First-principles data

Formula	Symmetry	Theory	Result
SrZnO2	P3_121, no. 152	PBEsol	cell volume (Z = 3) 179.7 Å³; volume per atom 14.97 Å³
MgPd2Zn	Fm-3m, no. 225	r2SCAN+SOC	volume of the unit cell 234.4 Å³; number of formula units Z 4
NiRhAl2	P4/mmm	PW91	volume of the unit cell 51.83 Å³; number of atoms in the cell 4
Ca3ZnO4	I4/mmm	vdW-DF	volume of the unit cell 218.2 Å³; number of atoms in the cell 16
GeC	P4_2/mnm, no. 136	PBEsol+D3(BJ)	volume of the conventional unit cell 100.2 Å³; number of formula units Z 4
Ti2Co3AlSn	R3m	PBE	volume of the conventional unit cell (hexagonal axes, Z = 3) 302.2 Å³
GaBP2	R3m, no. 160	MACE-MPA-0+D3(BJ) (machine-learned potential)	unit cell volume (hexagonal axes, 12 atoms) 183.5 Å³
SnPb2CdTe4	P2/m, no. 10	PBEsol	volume of the unit cell 247.3 Å³; number of formula units Z 1
Ta5Se2	I4/mmm, no. 139	r2SCAN+rVV10	unit cell volume 262.9 Å³; number of formula units Z 2
PbZnSSe	P4/mmm, no. 123	PBE	cell volume (4 atoms) 94.37 Å³; volume per atom 23.59 Å³
PbBr2	R-3m, no. 166	rev-vdW-DF2	cell volume (hexagonal axes, 18 atoms) 637.8 Å³; volume per atom 35.43 Å³
Fe5Co3	Im-3m, no. 229	r²SCAN	cell volume V 182.6 Å³; number of formula units Z 2
Na2PdCl6	R-3, no. 148	HSE06+D3	conventional cell volume (hexagonal axes) 604.8 Å³; number of formula units Z 3
TiTaCo6	P4/mmm, no. 123	PBE	volume of the conventional unit cell 95.04 Å³; number of formula units Z 1
CoRu2O6	P-31m	r2SCAN+U+rVV10	unit-cell volume 94.50 Å³; number of atoms in the cell 9; volume per atom 10.50 Å³
Na2Li2NpO5	Cm, no. 8	HISS	conventional cell volume 230.6 Å³; number of formula units Z 2; volume per atom 11.53 Å³
RuCuAl4	I422, no. 97	PET-OMat-S (machine-learned potential)	conventional cell volume 188.2 Å³; number of formula units Z 2
Sr7W4O19	C2/m, no. 12	r2SCAN+rVV10	cell volume (60 atoms) 783.6 Å³; volume per atom 13.06 Å³
HfO2	P42/nmc	PBE	volume of the conventional unit cell (6 atoms) 67.96 Å³; volume per atom 11.33 Å³
AgGeSeS2	C2/m	optB88-vdW	volume of the conventional unit cell 475.2 Å³; number of formula units Z 4
scheelite SrWO4	I41/a	HSE06	unit cell volume 355.4 Å³; number of formula units Z 4
La2MgN3	Immm	MACE-MPA-0 (machine-learned potential)	cell volume V (Z = 2) 194.0 Å³
Cr4Si3	R-3, no. 148	r²SCAN	volume of the conventional unit cell (hexagonal axes) 515.8 Å³; number of formula units Z 6
Ca2Co3Zn	R-3m, no. 166	PBEsol	volume of the conventional unit cell (hexagonal axes) 279.8 Å³; number of formula units Z 3
Ti7O6N3	P-31m, no. 162	r²SCAN	cell volume V 163.0 Å³; number of formula units Z 1
Mg2AsP7	P1, no. 1	PBEsol	unit cell volume 197.8 Å³; number of formula units Z 1
Zn2SSe	R3m, no. 160	PBE	unit cell volume (hexagonal axes) 267.5 Å³; number of formula units Z 3
K2NiI6	P4/mnc, no. 128	r2SCAN+rVV10	unit cell volume 635.2 Å³; number of atoms in the cell 18; volume per atom 35.29 Å³
FeTe	Cmme, no. 67	r2SCAN+rVV10	cell volume (8 atoms) 201.1 Å³
La5In3	P6_3/mcm, no. 193	r²SCAN	unit cell volume (Z = 2) 559.5 Å³
GeSi4C	P3m1, no. 156	r²SCAN	conventional cell volume (6 atoms) 104.4 Å³
hexagonal CsMnF3	-	r²SCAN	unit-cell volume (30 atoms) 506.1 Å³